First-principles data

1. BaCo2Si2 (I4/mmm): r2SCAN meta-GGA electrons per atom (filled shells, Ba 5p) 6.0, band centre from the Fermi level (filled shells, Ba 5p) -13.55 eV, electrons per atom (filled shells, Co 3d) 8.1, band centre from the Fermi level (filled shells, Co 3d) -2.04 eV, electrons per atom (filled shells, Si 3p) 3.2, band centre from the Fermi level (filled shells, Si 3p) -3.10 eV
2. ZnCoF5 (P-1): r²SCAN+U energy above hull 33 meV/atom, density 4.27 g/cm³
3. rhombohedral Y2PdZnO6 (R-3): MACE-MPA-0 (machine-learned potential) bulk modulus 99 GPa
4. film of NbBO4(110) on monoclinic Al2O3(100): r²SCAN+rVV10 work of separation 0.646 J/m², shortest distance across 1.90 Å, interface dipole 0.698 eV
5. trigonal CoPt2 (P-3m1): r2SCAN meta-GGA mean interband ε2 from 800 to 2500 nm 52
6. MgBe2Se3 (Cc), at 300 K: r2SCAN meta-GGA frequency below which heat is carried (50%) 57 cm-1, frequency below which heat is carried (90%) 145 cm-1
7. monoclinic Ca4GeBr5 (C2/m): r²SCAN+rVV10 site moments (Ge) 0.06 μB
8. Y4C7 (P21/c), at 300 K: r2SCAN meta-GGA median speed (heat carriers along the worst direction) 2.2 km/s, median lifetime (heat carriers along the worst direction) 18 ps
9. AlSi–a-ZrO2 interface: r2SCAN meta-GGA (remark: a learned potential made the glass) work function of the parted electrode 4.207 eV, unrelaxed work of separation 2.435 J/m²
10. triclinic PbY8In7O24 (P-1): r²SCANh calculated band gap with spin-orbit coupling 2.12 eV, density 6.68 g/cm³, energy above competing phases 67 meV/atom
11. amorphous (Ta2O5)0.429(BaO)0.571: r²SCAN+rVV10 (remark: a learned potential made the glass) density 6.715 g/cm³, Young's modulus 58.169 GPa, mean coordination of the cations 6.395, mean bond length 2.360 Å, formation energy -3.201 eV/atom
12. tetragonal LiScO2 (lithium scandate) (I41/amd), H interstitial: DD-RSH-CAM transition level above valence band (+1/-1) 5.45 eV, transition level below conduction band (+1/-1) 2.00 eV